DFT results

2H-MoS2 (P63/mmc), Re on Mo's site next to interstitial H by HSE06 hybrid DFT -> (2+/0) thermodynamic transition level below the conduction band edge 1.10 eV
Ca11Sb9Sn (Iba2, no. 45) by r2SCAN+rVV10 -> heat of formation -1.12 eV per atom
Chevrel phase CeMo6S8, at a temperature of 300 K by r2SCAN meta-GGA (remark: metallic, and in good metals electrons carry most of the heat; the lattice part leaves out scattering by electrons, so may be too high) -> phonon thermal conductivity (κ_ph) 3.6 W/m-K, phonon thermal conductivity of the isotopically pure crystal 3.6 W/m-K, lattice thermal conductivity at a grain size of 100 nm 2.3 W/m-K, lattice heat diffusivity 1.8 mm²/s, isochoric heat capacity per unit volume 1.96 MJ/(m³ K), heat-capacity-weighted anharmonic linewidth (% of frequency) 1.1
MgP2Sr2 (Cmc21, no. 36), conduction-band electrons by HSE06 with spin–orbit coupling -> Seebeck coefficient S at T = 900 K and doping concentration 1e+18 cm⁻³ -565 uV/K, Seebeck coefficient S at T = 900 K and doping concentration 1e+19 cm⁻³ -369 uV/K, Seebeck coefficient S at T = 900 K and doping concentration 1e+20 cm⁻³ -194 uV/K, Seebeck coefficient S at T = 900 K and doping concentration 1e+21 cm⁻³ -92 uV/K
C16H28N2O10PtS4 (P-1, no. 2) by r2SCAN+rVV10 -> nitrogen 2p occupation number per atom 3.3, nitrogen 2p band centre (filled states only, valence band top at zero) -7.67 eV, hydrogen 1s occupation number per atom 0.6, hydrogen 1s band centre (filled states only, valence band top at zero) -6.16 eV, platinum 5d occupation number per atom 8.7, platinum 5d band centre (filled states only, valence band top at zero) -2.13 eV
MgO12V3Y4 (P-1, no. 2), (001) face, 1.5 O (out of 2 O) termination above MgV, from the bulk band edges by r2SCAN+U -> surface EA 3.51 eV
Au5Pt (P-62m) by PET-OMat-S (machine-learned potential) -> C44 20.01 GPa, ν_H 0.438, polycrystalline longitudinal sound velocity 3.091 km/s, shear sound speed (polycrystalline) 1.026 km/s, θ_D from the mean sound velocity 133.7 K
Br3Cl6I2Sb (C2/m, no. 12) by r2SCAN+rVV10 -> bromine 4p band centre (filled states only, valence band top at zero) -1.95 eV, chlorine 3p occupation number per atom 5.4, chlorine 3p band centre (filled states only, valence band top at zero) -1.65 eV
Ga6O13Sr4 (I-43m, no. 217) by GGA-PBEsol -> K_0 86 GPa
MnGa2O4 (Imma) by Boltzmann equation in the hybrid HSE06 (remark: without scattering by spins) -> max/min LTC anisotropy at 300 K (DFT-HSE06 + BTE) 1.12, LTC in the most thermally resistive direction at 300 K from the phonon Boltzmann equation at the HSE06 level 15.26 W/m-K, HSE06 lattice thermal conductivity κ_lat at 300 K, averaged over x, y and z 16.26 W/m-K
Bi3Se4 (R-3m, no. 166) by r2SCAN+rVV10 -> DOS(E_F) (with SOC) 0.36 per eV per atom
Ba2F18Mg7 (P-1, no. 2) by r2SCAN meta-GGA -> main component V_zz of the EFG tensor at Ba 2.51 ×10²¹ V/m², asymmetry parameter η of the Ba EFG tensor 0.67, Ba NQCC (absolute value) 14.3 MHz, highest-frequency Ba NQR line 7.67 MHz